DFT results

crystal	space group	method	result
KCu2IBrCl	#11	r²SCAN+rVV10	EFG V_zz (Br) 20.3 ×10²¹ V/m²; electric field gradient asymmetry η at the bromine nucleus 0.50; abs(C_Q) for Br 151 MHz; highest Br NQR frequency 78.6 MHz; EFG V_zz (Cl) 8.34 ×10²¹ V/m²; electric field gradient asymmetry η at the chlorine nucleus 0.80
GeVTe3	#2	r²SCAN+rVV10	EFG V_zz (Ge) -6.34 ×10²¹ V/m²; electric field gradient asymmetry η at the germanium nucleus 0.34; abs(C_Q) for Ge 30.1 MHz; highest Ge NQR frequency 4.96 MHz; EFG V_zz (V) -4.62 ×10²¹ V/m²; electric field gradient asymmetry η at the vanadium nucleus 0.86
KNa2PuCl6	R3	r²SCAN+U	EFG V_zz (K) 0.74 ×10²¹ V/m²; electric field gradient asymmetry η at the potassium nucleus 0.14; abs(C_Q) for K 1.08 MHz; highest K NQR frequency 0.544 MHz
chromium vanadium sulfide Cr2V4S9	#15	r²SCAN	EFG V_zz (Cr) 0.55 ×10²¹ V/m²; electric field gradient asymmetry η at the chromium nucleus 0.46; abs(C_Q) for Cr 2.00 MHz; highest Cr NQR frequency 1.04 MHz
BiMnO(PO4)	#2	r²SCAN+U	EFG V_zz (Bi) -79.7 ×10²¹ V/m²; electric field gradient asymmetry η at the bismuth nucleus 0.40; abs(C_Q) for Bi 814 MHz; highest Bi NQR frequency 134 MHz; EFG V_zz (Mn) 3.35 ×10²¹ V/m²; electric field gradient asymmetry η at the manganese nucleus 0.29
La2ZnS4	Pnma	r²SCAN+rVV10	EFG V_zz (Zn) -1.65 ×10²¹ V/m²; electric field gradient asymmetry η at the zinc nucleus 0.87; abs(C_Q) for Zn 4.86 MHz; highest Zn NQR frequency 1.31 MHz
Sr2CaZn intermetallic	#99	r²SCAN	EFG V_zz (Ca) 1.05 ×10²¹ V/m²; electric field gradient asymmetry η at the calcium nucleus 0.00; abs(C_Q) for Ca 1.04 MHz; highest Ca NQR frequency 0.222 MHz; EFG V_zz (Zn) 0.36 ×10²¹ V/m²; electric field gradient asymmetry η at the zinc nucleus 0.00
C12H14Br2CdN2	#14	r²SCAN+rVV10	EFG V_zz (N) -7.05 ×10²¹ V/m²; electric field gradient asymmetry η at the nitrogen nucleus 0.25; abs(C_Q) for N 3.48 MHz; highest N NQR frequency 2.83 MHz; EFG V_zz (Cd) -6.51 ×10²¹ V/m²; electric field gradient asymmetry η at the cadmium nucleus 0.32